Computed values

monoclinic B$_2$BaF$_8$ (space group C2/m) by hybrid DFT (HSE06) => calculated band-gap energy 10.6 eV
CaF2-type NiSi$_2$, under uniaxial strain of +1% in the [110] direction by BEEF-vdW => calculated band-gap energy 0.0 eV
rhombohedral La$_2$NiO$_{12}$Sr$_2$W$_2$ (space group R$\bar{3}$m) by PBEsol+DMFT => calculated band-gap energy 2.8 eV
monoclinic C$_4$Na$_2$O$_8$Sn (space group C2/c) by DFT (r2SCAN) => calculated band-gap energy 3.1 eV
BaW4O12 (space group Im-3m) by r²SCAN+U => calculated band-gap energy 0.0 eV
tetragonal BaSnSr (space group P4/nmm), lattice parameters set to BaCaSn values by DFT-PBEsol => calculated band-gap energy 0.0 eV
ErNiP (space group P63/mmc) by hybrid DFT (HSE06) (remark: 4f levels left out) => calculated band-gap energy 0.0 eV
CsScMgF6 (space group P312) by hybrid DFT (HSE06) => calculated band-gap energy 8.9 eV
monoclinic Au$_6$Hf$_2$Ru (space group C2/m) by hybrid DFT (HSE06) => calculated band-gap energy 0.0 eV
Tm5ZrMnCo9Si2 (space group R3m), no spin by DFT (r2SCAN) (remark: 4f levels left out) => calculated band-gap energy 0.0 eV
orthorhombic AuCs$_4$H$_3$ (space group Fmmm), Fmm2-ordered by PBEsol+D3 => calculated band-gap energy 1.6 eV
Ag2Ga2STe3 (space group P3m1) by HSEsol => calculated band-gap energy 0.0 eV
tetragonal FeMnScSi$_2$ (space group I$\bar{4}$m2) by DFT (r2SCAN) => calculated band-gap energy 0.0 eV
hexagonal AuZn$_5$ (space group P$\bar{6}$2m), -0.5% (0001) biaxial strain by BEEF-vdW => calculated band-gap energy 0.0 eV
orthorhombic Be$_2$Ni$_2$RuZr (space group Cmmm) by DFT (r2SCAN) => calculated band-gap energy 0.0 eV
tetragonal Bi$_2$O$_2$Sr$_5$ (space group P4/mmm) by hybrid DFT (HSE06) => calculated band-gap energy 1.2 eV
orthorhombic AgBa$_2$Pd$_3$Zn$_4$ (space group C222) by hybrid DFT (HSE06) => calculated band-gap energy 0.0 eV
orthorhombic FMnN (space group Pmn2$_1$), under 4 GPa by hybrid DFT (HSE06) => calculated band-gap energy 1.3 eV
orthorhombic CuGd$_2$RbS$_3$Se (space group Cmcm) by hybrid DFT (HSE06) => calculated band-gap energy 1.7 eV
C18H12ClN2O2Rh (space group P-1) by r²SCAN+rVV10 => calculated band-gap energy 2.1 eV
RbLi2I2Br (space group Imm2) by r²SCAN+rVV10 => calculated band-gap energy 4.7 eV
rhombohedral Hf$_3$N$_6$TaTi$_2$ (space group R3m) by DFT (r2SCAN) => calculated band-gap energy 0.0 eV
cubic Cl$_7$Cs$_2$Sb (space group Fm$\bar{3}$m) by hybrid DFT (HSE06) => calculated band-gap energy 1.4 eV
orthorhombic Sn$_2$W (space group Fddd) by hybrid DFT (HSE06) => calculated band-gap energy 0.0 eV